Computed values

ordered InP0.8Sb0.2 [#119] by LDA → cell volume V (20 atoms) 532.8 Å³
La2Co3Al9 [Cmcm] by PBE → cell volume V (56 atoms) 943.0 Å³